When hexagonal Al3Pd2MnTi3 (P-62m, no. 189) is calculated with DFT-r2SCAN, the unit cell volume is 134.9 Å³ and the number of formula units Z is 1.
We ran PET-OMat-S (machine-learned potential) on cubic AlNiCrTi (F-43m, no. 216) and found that its unit cell volume (Z = 4) is 212.2 Å³ and its volume per atom is 13.26 Å³.
We ran r2SCAN+rVV10 on cubic TlNaRb2Cl6 (Fm-3m, no. 225) and found that its unit cell volume (40 atoms) is 1147 Å³ and its volume per atom is 28.67 Å³.
We ran DFT-HSE06 on α-silicon nitride and found that its unit cell volume is 291.8 Å³ and its number of formula units Z is 4.
When cubic AuYCa2O6 (Fm-3m, no. 225) is calculated with DFT-r2SCAN, the unit cell volume is 546.4 Å³ and the number of formula units Z is 4.
We ran PET-OMat-S (machine-learned potential) on hexagonal NiPtCo6 (P-6m2, no. 187) and found that its unit cell volume (8 atoms) is 92.08 Å³.
When triclinic C5H9NO3S (P1, no. 1) is calculated with rVV10, the unit cell volume is 172.9 Å³, the number of formula units Z is 1 and the volume per atom is 9.098 Å³.
When hexagonal IrCsSe2 (P6_3/mmc, no. 194) is calculated with DFT-PBE, the unit cell volume is 210.5 Å³ and the number of atoms in the cell is 8.
We ran DFT-PBEsol on CsLiTeCl6 (P312) and found that its unit cell volume (9 atoms) is 292.3 Å³ and its volume per atom is 32.48 Å³.
We ran r2SCAN+rVV10 on LiH4IO6·H2O (P-1) and found that its unit cell volume is 262.5 Å³ and its number of atoms in the cell is 30.
When hexagonal hafnium monosulfide (HfS) (P6_3mc, no. 186) is calculated with PET-MAD-S 1.6 (machine-learned potential), the unit cell volume is 81.04 Å³ and the number of atoms in the cell is 4.
When tetragonal In4AuRh (P4/mmm, no. 123) is calculated with DFT-PBEsol, the unit cell volume is 131.4 Å³, the number of atoms in the cell is 6 and the volume per atom is 21.90 Å³.
When tetragonal BaSiN2 (I-42d, no. 122) is calculated with WC, the unit cell volume (16 atoms) is 231.0 Å³.
We ran DFT-PBEsol on trigonal TiNb2SiC4 (P3m1, no. 156) and found that its unit cell volume is 102.0 Å³ and its number of formula units Z is 1.
When trigonal ZnCd3STe3 (P3m1, no. 156) is calculated with PET-MAD-S 1.6+D3(BJ) (machine-learned potential), the unit cell volume (8 atoms) is 242.5 Å³.
We ran HISS on tetragonal Hf3C2N (I4/mmm, no. 139) and found that its unit cell volume (Z = 2) is 145.3 Å³ and its volume per atom is 12.11 Å³.
We ran DFT-PBE on MgIn3 (I4/mmm) and found that its unit cell volume is 203.7 Å³ and its number of formula units Z is 2.
We ran LAK on ThRh (Cmcm) and found that its unit cell volume is 195.8 Å³ and its number of formula units Z is 4.
We ran DFT-HSE06 on monoclinic MoCu2O5 (C2/m, no. 12) and found that its unit cell volume is 441.0 Å³, its number of atoms in the cell is 32 and its volume per atom is 13.78 Å³.
When rhombohedral Sn8Ca3Ba (R32, no. 155) is calculated with DFT-r2SCAN, the unit cell volume (hexagonal axes) is 1205 Å³ and the number of atoms in the cell is 36.
When monoclinic NiCoSi4 (C2/m, no. 12) is calculated with DFT-PBEsol, the unit cell volume is 303.4 Å³ and the number of atoms in the cell is 24.
We ran r2SCAN+rVV10 on orthorhombic Bi5Au3Na2 (Ibam, no. 72) and found that its unit cell volume (40 atoms) is 1145 Å³ and its volume per atom is 28.63 Å³.
We ran MACE-MPA-0+D3(BJ) (machine-learned potential) on rhombohedral GaAlIn2O6 (R3, no. 146) and found that its unit cell volume (hexagonal axes, 30 atoms) is 329.6 Å³.
We ran WC on cubic ZrPbSr2O6 (Fm-3m, no. 225) and found that its unit cell volume (40 atoms) is 589.6 Å³.